Calculated properties

Crystal; Space group; System; measured; Method; Bulk modulus B_0 [GPa]
NaYS2; R-3m; -; -; GGA-PBEsol; 49
NbMo2; I4/mmm; -; -; DFT-LDA; 261
TaVMoP3; P-6; -; -; PET-OMAD-S (machine-learned potential); 197
TaRu3; Pm-3m; -; -; MACE-MPA-0 (machine-learned potential); 259
NiAgCu2; P4/mmm; -; -; PET-OMat-S (machine-learned potential); 142
RuRhAgAl; F-43m; -; -; MACE-MPA-0 (machine-learned potential); 163
Li2CuSb; F-43m; -; -; DFT-LDA; 67
zinc-blende ZnS; F-43m; at 2.5 GPa; ZnS (zincblende, F-43m) at ambient pressure: bulk modulus = 77.6 GPa; GGA-PBEsol; 91